{"formula": "Zr3Ni", "sg": "Cmcm", "xc": "r²SCAN", "magnetic moment [μB/formula unit]": 0.00}
{"formula": "Cu2Ni3S4", "sg": "P321", "xc": "r2SCAN+rVV10", "magnetic moment [μB/formula unit]": 0.00}
{"formula": "Mo2Nb2O14W", "sg": "Cm", "xc": "r2SCAN+rVV10", "magnetic moment [μB/formula unit]": 0.00}
{"formula": "AsCl5Mn4", "sg": "Cmmm", "xc": "r2SCAN+U", "magnetic moment [μB/formula unit]": 0.00}
{"formula": "BaNiO4Y", "sg": "Cmcm", "xc": "r2SCAN+U", "remark": "the magnetic order is undecided", "magnetic moment [μB/formula unit]": 1.00}
{"formula": "K2CoPtF6", "sg": "P4/mmm", "xc": "r²SCAN", "remark": "doubtful: a missing or small moment may come from starting with too little spin, or none; another spin order may be lower", "magnetic moment [μB/formula unit]": 2.29}
{"formula": "Ca3Cu2O5", "sg": "Immm", "xc": "r²SCAN", "magnetic moment [μB/formula unit]": 0.00}
{"formula": "BaSn(BO3)2", "sg": "R-3", "xc": "HSE", "magnetic moment [μB/formula unit]": 0.00}
{"formula": "Rh3SbSn2", "sg": "P-62m", "xc": "GGA-PBEsol", "magnetic moment [μB/formula unit]": 0.00}
{"formula": "CaCu3Co4O12", "sg": "Im-3", "xc": "r²SCAN", "remark": "the magnetic order is undecided", "magnetic moment [μB/formula unit]": 1.0}
{"formula": "CoPtI4", "sg": "P42/mcm", "xc": "r2SCAN+U+rVV10", "magnetic moment [μB/formula unit]": 0.00}
{"formula": "CuFe2Na2O6", "sg": "P312", "xc": "r²SCAN", "magnetic moment [μB/formula unit]": 0.00}
{"formula": "Pt3V", "sg": "Pm-3m", "xc": "vdW-DF-C09", "remark": "doubtful", "magnetic moment [μB/formula unit]": 1.25}
{"formula": "I5NbTi", "sg": "P-1", "xc": "r2SCAN+D4", "magnetic moment [μB/formula unit]": 0.00}
{"formula": "AlMo3N5", "sg": "C2/m", "xc": "r²SCAN", "magnetic moment [μB/formula unit]": 0.00}
{"formula": "CdSe2", "sg": "Pnnm", "xc": "r2SCANh", "magnetic moment [μB/formula unit]": 0.00}
{"formula": "Bi6O19Sr4", "sg": "I23", "xc": "r²SCAN", "magnetic moment [μB/formula unit]": 0.00}
{"formula": "GdNaO2", "sg": "I41/amd", "xc": "GGA-PBEsol", "remark": "other calculations of this phase find no net moment", "magnetic moment [μB/formula unit]": 7.0}
{"formula": "NiO11P4", "sg": "P21/c", "xc": "r2SCAN+U", "remark": "the magnetic order is undecided", "magnetic moment [μB/formula unit]": 2.00}
{"formula": "Br10Cs4I2Sn3", "sg": "Cm", "xc": "r2SCAN+rVV10", "magnetic moment [μB/formula unit]": 0.00}
{"formula": "NbSe3", "sg": "P21/m", "xc": "optB86b-vdW", "magnetic moment [μB/formula unit]": 0.00}
{"formula": "Cu12FeIn3", "sg": "P4/mmm", "xc": "r²SCAN", "remark": "another spin order may be lower", "magnetic moment [μB/formula unit]": 2.94}
{"formula": "CaMg5P4", "sg": "P-3m1", "xc": "HSE", "magnetic moment [μB/formula unit]": 0.00}
{"formula": "BiNd2", "sg": "I4/mmm", "xc": "r2SCAN+rVV10", "remark": "4f moments left out", "magnetic moment [μB/formula unit]": 0.8}